First-principles data

1. GeWO4 in C2/c: r2SCAN+D4 net magnetic moment 0.00 μB/formula unit
2. monoclinic V2Ti2O7 in C2/m: r2SCAN+U net moment 0.00 μB/formula unit
3. orthorhombic FeVB2 in Amm2: r2SCAN meta-GGA magnetic moment 2.18 μB/formula unit
4. hexagonal V3CoS8 in P63mc: r2SCAN meta-GGA magnetic moment per formula unit 2.01 μB
5. LiNbO3-type manganese metastannate: GGA-PBEsol total magnetic moment per formula unit 0.00 μB
6. SnWO4 in C2/c: r2SCAN meta-GGA net magnetic moment 0.00 μB per formula unit
7. orthorhombic Ag2GeS3 in Cmc21: r2SCAN meta-GGA total magnetic moment 0.00 μB per formula unit
8. rhombohedral Ti5ON3 in R-3m: r2SCAN meta-GGA (remark: the magnetic order is undecided) total spin moment per formula unit 0.84 μB
9. PtO2(NO2)(NO3) in P21/c: r2SCAN+rVV10 total magnetic moment per formula unit 0.00 μB
10. monoclinic Mg2CaSr8 in C2/m: r2SCAN meta-GGA magnetic moment 0.9 μB/formula unit
11. cubic ZnZr7P8 in Fm-3m: r2SCAN meta-GGA magnetic moment 0.00 μB per formula unit
12. hexagonal InTi5 in P-62m: r2SCAN meta-GGA total magnetization 0.1 μB per formula unit